compound  theory  remark  εs
amorphous Ge28In8Te59Se5  r²SCAN  a learned potential made the glass  26.466
amorphous Hf56La44 oxide  r²SCAN  a learned potential made the glass  22.647
non-crystalline (HfO2)0.919(La2O3)0.081  r²SCAN  a learned potential made the glass  18.8
non-crystalline (In2O3)0.45(SiO2)0.333(Al2O3)0.133(Ga2O3)0.083  r²SCAN  a learned potential made the glass  11.6